Simulation summary

When monoclinic Eu(SCN)2 in C2/c is calculated with r2SCAN meta-GGA, the abs(C_Q) for S is 35.3 MHz and the maximum sulfur nuclear quadrupole resonance (NQR) frequency is 17.7 MHz. When trigonal LiBaLaBr6 in P-31c is calculated with r2SCAN+rVV10, the abs(C_Q) for Ba is 0.438 MHz, the maximum barium nuclear quadrupole resonance (NQR) frequency is 0.219 MHz, the V_zz(La) is 1.71 ×10²¹ V/m², the lanthanum electric field gradient (EFG) asymmetry parameter is 0.00, the abs(C_Q) for La is 8.51 MHz and the maximum lanthanum nuclear quadrupole resonance (NQR) frequency is 1.82 MHz. When orthorhombic HfPdAl in Pnma is calculated with r2SCAN meta-GGA, the abs(C_Q) for Pd is 79.5 MHz, the maximum palladium nuclear quadrupole resonance (NQR) frequency is 21.3 MHz, the V_zz(Al) is 1.30 ×10²¹ V/m², the aluminum electric field gradient (EFG) asymmetry parameter is 0.62, the abs(C_Q) for Al is 4.62 MHz and the maximum aluminum nuclear quadrupole resonance (NQR) frequency is 1.30 MHz. We ran r2SCAN meta-GGA on monoclinic VPd6Cu2 in C2/m and found that its abs(C_Q) for Cu is 8.98 MHz and its maximum copper nuclear quadrupole resonance (NQR) frequency is 4.51 MHz. When hexagonal LaMg3 in P63/mmc is calculated with r2SCAN meta-GGA, the abs(C_Q) for Mg is 3.59 MHz and the maximum magnesium nuclear quadrupole resonance (NQR) frequency is 0.956 MHz. We ran r2SCAN+rVV10 on monoclinic C12H15NO5S in P21 and found that its abs(C_Q) for S is 12.7 MHz and its maximum sulfur nuclear quadrupole resonance (NQR) frequency is 6.39 MHz. We ran r2SCAN meta-GGA on orthorhombic Na3VOS3 in Cmc21 and found that its abs(C_Q) for O is 0.278 MHz and its maximum oxygen nuclear quadrupole resonance (NQR) frequency is 0.078 MHz. We ran r2SCAN meta-GGA on rhombohedral NaCu4As2 in R-3m and found that its abs(C_Q) for As is 30.8 MHz and its maximum arsenic nuclear quadrupole resonance (NQR) frequency is 15.4 MHz.